First-principles data

r2SCAN+U gives rhombohedral Ba$_3$Mn$_2$O$_8$ (barium manganate(V)) (R$\bar{3}$m, no. 166) a unit cell volume (hexagonal axes, 39 atoms) of 607.2 Å³.
DFT-PBEsol gives trigonal NbTaZr (P3m1, no. 156) a unit cell volume of 56.56 Å³ and a number of atoms in the cell of 3.
PET-OMat-S (machine-learned potential) gives MnNi2Al4 (R-3m) a unit cell volume (hexagonal axes, Z = 3) of 283.7 Å³.
DFT-PBEsol predicts that Nb2VN3 (I4/mmm) has a unit cell volume of 119.1 Å³ and a number of atoms in the cell of 12.
DFT-HSE06 gives tetragonal Ag$_2$O$_4$PbSi (I$\bar{4}$, no. 82) a unit cell volume of 233.5 Å³, a number of atoms in the cell of 16 and a volume per atom of 14.59 Å³.
r2SCAN+rVV10 predicts that monoclinic Hf$_2$Se$_6$Sn (C2/m, no. 12) has a unit cell volume (18 atoms) of 473.3 Å³.
MACE-MPA-0 (machine-learned potential) gives cubic AlCu$_2$Ni (Fm$\bar{3}$m, no. 225) a unit cell volume (16 atoms) of 193.4 Å³.
r2SCAN+rVV10 gives monoclinic Sn$_2$P$_2$Se$_6$ (tin selenohypodiphosphate) (P2$_1$/c, no. 14) a unit cell volume (Z = 2) of 516.8 Å³.
DFT-r2SCAN gives KNaCaSn (P4/nmm) a unit cell volume (Z = 2) of 250.6 Å³.
r2SCANh predicts that orthorhombic Be$_3$MoN$_4$ (Pmn2$_1$, no. 31) has a unit cell volume (Z = 2) of 140.3 Å³.
PET-OMat-S (machine-learned potential) gives monoclinic GeRb$_2$S$_3$ (C2/m, no. 12) a unit cell volume (24 atoms) of 779.1 Å³ and a volume per atom of 32.46 Å³.
DFT-PBEsol predicts that cubic BiCl$_6$K$_3$ (Fm$\bar{3}$m, no. 225) has a unit cell volume of 1394 Å³ and a number of atoms in the cell of 40.
DFT-PBEsol gives triclinic As$_4$CdO$_{14}$Zn$_3$ (P1, no. 1) a unit cell volume of 272.5 Å³ and a number of formula units Z of 1.
vdW-DF-cx gives tetragonal LaN$_2$STa (P4mm, no. 99) a unit cell volume (5 atoms) of 88.03 Å³ and a volume per atom of 17.61 Å³.
DFT-PBEsol predicts that trigonal Ge$_2$Pd$_5$Ru$_2$Si$_2$ (P3m1, no. 156) has a unit cell volume (Z = 1) of 164.1 Å³ and a volume per atom of 14.92 Å³.
r2SCAN+rVV10 predicts that monoclinic Cu$_2$Ni (C2/m, no. 12) has a unit cell volume of 130.9 Å³ and a number of atoms in the cell of 12.